When Rh3AuB (No. 166) is calculated with r2SCAN, the rhodium 4d occupation number per atom is 8.2, the occupied Rh 4d band center relative to the Fermi level is -2.72 eV, the gold 5d occupation number per atom is 9.6, the occupied Au 5d band center relative to the Fermi level is -4.30 eV, the boron 2p occupation number per atom is 2.3 and the occupied B 2p band center relative to the Fermi level is -4.49 eV.
When Ba3Ta2S8 (No. 10) is calculated with r²SCAN + SOC (remark: The undoped crystal's own electrons and holes change the coefficient by 10 μV/K or more up to 10¹⁸ per cm³ at 900 K, and the second set's often at heavier doping and lower temperature too. Those values hang on the gap, and on giving electrons and holes the same relaxation time. r2SCAN usually makes a gap too narrow. HSE06 gives these bands a gap of 1.36 eV), the intrinsic carrier density at 600 K is 7.6e+15 cm^-3 and the intrinsic carrier density at 900 K is 3.5e+17 cm^-3.
When KEu(SO4)F (P-1) is calculated with r²SCAN shifted to the HSE06 gap, the real part of the refractive index at 589 nm with the electric field 14° off the a axis is 1.60, the index of refraction at 589 nm along a principal axis tilted 45° from b is 1.60 and the RI at 589 nm (6° from the c axis) is 1.63.
When Sn2O3 (No. 148) is calculated with r²SCAN+rVV10, the phonon mean free path at 50% cumulative lattice thermal conductivity at 300 K (BTE, r2SCAN) is 186.3 nm, the isotropic average of the lattice thermal conductivity tensor at 300 K without isotopic disorder (phonon Boltzmann equation, r2SCAN meta-GGA) is 19.97 W/(m·K), the Γ_4ph/Γ_total of heat-carrying phonons at 300 K (r2SCAN, BTE) is 4.1 % and the increase in lattice thermal conductivity on isotopic purification at 300 K (dispersion-corrected r2SCAN) is 2.5 %.